Simulation summary

TiPd2Au6 (C2/m) by DFT-r2SCAN → Drude plasma frequency 3.83 eV, √⟨v_F²⟩ 4.77 ×10⁵ m/s, ρλ 17.8 ×10⁻¹⁶ Ω m², minimum plasma frequency 3.75 eV, highest plasma frequency ωp in any direction 3.95 eV, resistivity × MFP along the best axis 17.2 ×10⁻¹⁶ Ω m²